r2SCAN meta-GGA run on ordered Sn₂.₅Ge₀.₅C₂ [Imm2] finished: density of electronic states g(E) within roughly 0.4 eV on either side of the Fermi level = 0.090 states/eV per atom, highest Γ-point phonon frequency of the simulation cell = 597.8 1/cm
GGA-PBEsol run on HfCuSn [Pnma] finished: density of electronic states g(E) within roughly 0.4 eV on either side of the Fermi level = 0.390 states/eV per atom
rev-vdW-DF2 run on Ca2Pt2Sn [C2/m], In substituting for Sn, 1 in 6 finished: density of electronic states g(E) within roughly 0.4 eV on either side of the Fermi level = 0.473 states/eV per atom
r2SCAN meta-GGA run on CuIrCa₂N [P4/mmm], Va_N×, 30-atom cell finished: density of electronic states g(E) within roughly 0.4 eV on either side of the Fermi level = 0.357 states/eV per atom
HSE06 hybrid DFT run on IrTiGe [Pnma], Cᵢ×, 24-atom cell finished: density of electronic states g(E) within roughly 0.4 eV on either side of the Fermi level = 0.430 states/eV per atom
r2SCAN+rVV10 run on Zn₈Pd₄Y [C2/m], Va_Zn× (site 1 of 4), 26-atom cell finished: density of electronic states g(E) within roughly 0.4 eV on either side of the Fermi level = 0.411 states/eV per atom
GGA-PBEsol run on Ta₄Ba₃O₁₂ [Im-3m], Nb_Ta, 1 in 8 finished: density of electronic states g(E) within roughly 0.4 eV on either side of the Fermi level = 0.169 states/eV per atom
r2SCAN meta-GGA run on Al₂ZnY₃ [P4/mmm] finished: density of electronic states g(E) within roughly 0.4 eV on either side of the Fermi level = 0.515 states/eV per atom
GGA-PBEsol run on Ir7Ni [Fm-3m], Pt substituting for Ni, 1 in 4 finished: density of electronic states g(E) within roughly 0.4 eV on either side of the Fermi level = 1.189 states/eV per atom, spin polarization near the Fermi level = -0.07 %
HISS run on Mo₄W₄Nb₃Ta₃ [Cmmm] finished: density of electronic states g(E) within roughly 0.4 eV on either side of the Fermi level = 0.531 states/eV per atom
DFT-LDA run on Al₄Ni₂MoTi [Pmm2], Nb_Mo, 1 in 4 finished: density of electronic states g(E) within roughly 0.4 eV on either side of the Fermi level = 0.714 states/eV per atom
MVS run on pentatitanium trisilicide [P6₃/mcm] finished: density of electronic states g(E) within roughly 0.4 eV on either side of the Fermi level = 0.627 states/eV per atom
r2SCAN meta-GGA run on L10 VIr [P4/mmm] finished: density of electronic states g(E) within roughly 0.4 eV on either side of the Fermi level = 1.029 states/eV per atom
vdW-DF-cx run on Al₂PdMn [P4/mmm], Al_Mn×, 32-atom cell finished: density of electronic states g(E) within roughly 0.4 eV on either side of the Fermi level = 0.477 states/eV per atom, spin polarization near the Fermi level = -18.48 %, net μ_spin per cell = 15.39 μB, maximum site-projected spin moment = 2.331 μB
optB88-vdW run on Mo₂WZrS₈ [P3m1], Va_S× (site 8 of 8), 36-atom cell finished: density of electronic states g(E) within roughly 0.4 eV on either side of the Fermi level = 0.207 states/eV per atom
r2SCAN+rVV10 run on AlCa₃O [Pm-3m] finished: density of electronic states g(E) within roughly 0.4 eV on either side of the Fermi level = 0.523 states/eV per atom
DFT-LDA run on Ag13In3 [Amm2], +2% uniaxial strain along [100], other dimensions held finished: density of electronic states g(E) within roughly 0.4 eV on either side of the Fermi level = 0.299 states/eV per atom
GGA-PBEsol run on Sc₄SbTe₃ [Fmmm] finished: density of electronic states g(E) within roughly 0.4 eV on either side of the Fermi level = 0.656 states/eV per atom
r2SCAN meta-GGA run on CdZnRu₄Y₆ [P4/mmm], -2.25% uniaxial strain along [001], other dimensions held finished: density of electronic states g(E) within roughly 0.4 eV on either side of the Fermi level = 0.594 states/eV per atom, uniaxial stress (tension positive) = -2.628 GPa
DFT-LDA run on Pt3NiSe8 [R-3m] finished: density of electronic states g(E) within roughly 0.4 eV on either side of the Fermi level = 0.268 states/eV per atom
HSE06 hybrid DFT run on EuZn2Ga2 [P4/nmm] (remark: doubtful) finished: density of electronic states g(E) within roughly 0.4 eV on either side of the Fermi level = 0.333 states/eV per atom
DFT-LDA run on ordered ZrSe₁.₅Te₀.₅ [P-6m2] finished: density of electronic states g(E) within roughly 0.4 eV on either side of the Fermi level = 0.519 states/eV per atom
AM05 run on Nb₅Ta [P-3m1] finished: density of electronic states g(E) within roughly 0.4 eV on either side of the Fermi level = 1.404 states/eV per atom
r2SCAN+SOC run on Co3RuNi4Si4 [P-1], +1% biaxial strain in the (100) plane finished: density of electronic states g(E) within roughly 0.4 eV on either side of the Fermi level = 0.776 states/eV per atom